Calculated properties

Y₃Ni₄Zn₄ intermetallic (space group Immm, no. 71) by r2SCAN => DOS(E_F) 0.50 per eV per atom
FePt₁₂Sn₃ intermetallic (space group P4/mmm, no. 123) by r2SCAN => DOS(E_F) 0.37 per eV per atom
MgV₂Ga₄ intermetallic (space group I4/mmm, no. 139) by r2SCAN => DOS(E_F) 0.18 per eV per atom
Hf₂Mn intermetallic (space group Cmcm, no. 63) by r2SCAN => DOS(E_F) 0.61 per eV per atom
Co₁₃Zn₃ intermetallic (space group Amm2, no. 38) by r2SCAN => DOS(E_F) 0.71 per eV per atom
Ti₂Mn₅AlB₂ (titanium manganese aluminum boride) (space group P4/mbm, no. 127) by r2SCAN => DOS(E_F) 0.52 per eV per atom
Y₂Sc₅ intermetallic (space group C2/m, no. 12) by r2SCAN => DOS(E_F) 1.04 per eV per atom
Mg₄HfPd₁₅ intermetallic (space group P4/mmm, no. 123) by r2SCAN => DOS(E_F) 0.79 per eV per atom
Ti2PtZn2 (space group I4/mmm) by r2SCAN => DOS(E_F) 0.42 per eV per atom
Mg₂MnNi₃ intermetallic (space group P6₃/mmc, no. 194) by r2SCAN => DOS(E_F) 0.44 per eV per atom
Hf₃CuZn₁₂ intermetallic (space group P4/mmm, no. 123) by r2SCAN => DOS(E_F) 0.33 per eV per atom
Ba₃Cu intermetallic (space group P4/mmm, no. 123) by r2SCAN => DOS(E_F) 0.71 per eV per atom